Computed values

| crystal | symmetry | case | functional | remark | result |
|---|---|---|---|---|---|
| potassium hexafluoroaurate(V) | #166 | - | GW (G0W0 from r²SCAN) | - | theoretical band gap 6.46 eV |
| Zn2GeSiP4 | #82 | point defect Tb_Zn, Wyck. 2c, x/a = 0, y/b = 0.5, z/c = 0.25 | DFT-HSE06 | 4f levels left out | transition level above valence band (+1/0) 1.78 eV; transition level below conduction band (+1/0) 0.10 eV |
| Ba4Pd3Cu3 | #160 | - | r²SCAN+rVV10 | - | density 6.06 g/cm³; energy above competing phases 45 meV/atom; cohesive energy 3.77 eV/atom; states at Fermi level 0.48 per eV per atom |
| Ga3AlN4 | Pm | - | DFT-r2SCAN | - | bulk over shear modulus 1.70; longitudinal sound speed 8.11 km/s; transverse sound speed 4.66 km/s; mean sound speed 5.17 km/s; Debye temperature 690 K; minimum lattice thermal conductivity 1.9 W/(m K) |
| Li2Ba2In | #15 | - | DFT-r2SCAN | - | theoretical band gap 0.00 eV |
| CoNi | #62 | - | DFT-r2SCAN | - | quadrupole coupling size (Ni) 0.785 MHz; highest NQR line (Ni) 0.402 MHz |
| ZrNi2Cu | #119 | - | SevenNet-l3i5 (machine-learned potential) | - | formation energy -0.33 eV per atom |
| SiO2(001) (I-42d)/TlI(111) | - | - | r²SCAN+rVV10 | - | shortest distance across 2.35 Å |
| Mg6Ge2Si | #71 | - | r²SCAN + SOC | The undoped crystal's own electrons and holes change the coefficient by 10 μV/K or more up to 10¹⁹ per cm³ at 600 K and up to 10²⁰ at 900 K, and the second set's often at heavier doping and lower temperature too. Those values, of which some even have their sign reversed, hang on the gap, and on giving electrons and holes the same relaxation time. r2SCAN usually makes a gap too narrow. HSE06 gives these bands a gap of 0.47 eV | undoped conductivity over relaxation time (c, 300 K) 0.0014 ×10¹⁸ per Ω m s; undoped conductivity over relaxation time (c, 600 K) 0.19 ×10¹⁸ per Ω m s; undoped conductivity over relaxation time (c, 900 K) 1.3 ×10¹⁸ per Ω m s |
| Cs2TlCrF6 | #225 | - | DFT-HSE06 | - | theoretical least direct gap 5.73 eV; theoretical band gap with spin-orbit coupling 5.53 eV |
| Ag5Au12Al2 | #71 | - | DFT-r2SCAN | - | mean interband ε2 from 800 to 2500 nm 44 |
| Hf3CoGa3 | #12 | - | DFT-r2SCAN | - | mean Bader basin volume (Hf) 15.4 Å³; mean Bader basin volume (Co) 16.1 Å³; mean Bader basin volume (Ga) 19.4 Å³ |
| SrLa4Al4TiO15 | #65 | n-type carriers | r²SCAN + SOC | - | Seebeck coefficient at 300 K (doping 1e+18 per cm³) -678 μV/K; Seebeck coefficient at 300 K (doping 1e+19 per cm³) -480 μV/K; Seebeck coefficient at 300 K (doping 1e+20 per cm³) -283 μV/K; Seebeck coefficient at 300 K (doping 1e+21 per cm³) -98 μV/K |
| TaNi2Zn | Fm-3m | - | DFT-r2SCAN | - | density 11.77 g/cm³; energy above competing phases 24 meV/atom; cohesive energy 4.94 eV/atom; states at Fermi level 0.81 per eV per atom |
| NaSmS2 | #166 | - | DFT-r2SCAN | - | mean phonon frequency (Na) 145 cm-1; mean phonon frequency (Sm) 110 cm-1; mean phonon frequency (S) 218 cm-1 |
| La3CuSiSe7 | #173 | point defect V_La, at the chemical potential limit most favorable to the defect | r²SCAN+rVV10 with HSE06 band edges | further charges may be stable | formation energy with Fermi level in mid gap 1.22 eV |
| SrGa2P2 | #194 | - | DFT-r2SCAN | - | highest phonon frequency 345 cm-1; highest longitudinal phonon frequency at gamma 345 cm-1; mean phonon frequency 197 cm-1; Debye temperature of the mean phonon frequency 378 K; widest phonon gap 16 cm-1; zero point energy 36.6 meV/atom |
| Sb16Se3 | R-3m | - | r²SCAN+rVV10 | - | bulk modulus 41 GPa |
| MoP2(010)/BaTiF6(11-20) | - | - | r²SCAN+rVV10 | - | shortest distance across 2.86 Å; interface dipole 0.00274 eV |
| CdGaSbSe | R3m | - | r²SCAN+rVV10, without spin-orbit coupling, over all directions | - | electron effective mass 0.07 electron masses |
| Mn6NiPdN2 | #123 | - | DFT-r2SCAN | - | bulk modulus 137 GPa |
| lithium hypomanganate | #31 | - | r²SCAN+U and HSE06 | - | static dielectric constant 6.8 |
| HfTiMoRh | P4mm | - | DFT-r2SCAN | - | mean interband ε2 from 800 to 2500 nm 51 |
| Sr4MgTe5 | #166 | - | DFT-PBEsol | - | lowest optical phonon at the zone centre (negative if imaginary) 38.87 cm⁻¹ |
| monoclinic terbium oxide hydroxide | - | - | DFT-r2SCAN | - | strongest infrared line 344 cm-1; strongest infrared line's intensity 591 km/mol; total infrared intensity 2338 km/mol; highest polar longitudinal frequency 3812 cm-1 |
| YTi(PO4)2 | C2 | - | r²SCAN+U | - | mean Bader basin volume (Y) 12.7 Å³; mean Bader basin volume (Ti) 8.5 Å³; mean Bader basin volume (P) 2.8 Å³; mean Bader basin volume (O) 14.7 Å³ |
| AlIn3As4 | #215 | point defect Ge_As, 1 out of 16 | DFT-r2SCAN | - | lattice constant a 5.998 Å; mean distance from the doped site to its 4 nearest neighbours 2.566 Å; change in volume per atom 0.179 % |
| Pb2SeTe | #129 | (001) in-plane biaxial strain of +2.4% | DFT-r2SCAN | - | lowest optical phonon at the zone centre (negative if imaginary) -62.85 cm⁻¹ |
| La6PS5 | #12 | - | r²SCAN+rVV10 | - | nearest neighbours (La–P) 2.92 Å; nearest neighbours (La–S) 2.95 Å |
| Mg6ZnBi | #38 | - | DFT-r2SCAN | - | field gradient Vzz (Zn) -3.21 ×10²¹ V/m²; field gradient's asymmetry (Zn) 0.71; quadrupole coupling size (Zn) 9.47 MHz; highest NQR line (Zn) 2.63 MHz; field gradient Vzz (Bi) -15.5 ×10²¹ V/m²; field gradient's asymmetry (Bi) 0.96 |
| Hf2ZrB6 | #191 | - | DFT-r2SCAN | - | absorption of a small sphere in water (400 to 700 nm) 13 μm²/μm³; absorption of a small sphere in water (700 to 1350 nm) 4.8 μm²/μm³ |
| ScVRh4Ga2 | #123 | - | r²SCAN + SOC | - | spin magnetisation 0.19 T |